We ran r2SCAN+rVV10 on SrAsSe3 in P21/c and found that its electron density of states mass is 3.4 m_e, its effective density of conduction states at 300 K is 1.6e+20 per cm³, its distance to the next conduction band is 0.00 eV, its hole mass is 1.7 m_e, its hole density of states mass is 3.5 m_e and its effective density of valence states at 300 K is 1.7e+20 per cm³. When IrCuAl6 in P4/mmm is calculated with r²SCAN, the density is 6.043 g/cm³, the mean distance to the nearest neighbour is 2.708 Å, the lattice constant a is 5.434 Å, the lattice constant c is 3.886 Å and the mean distance from the Ir site to its 12 nearest neighbours is 2.733 Å.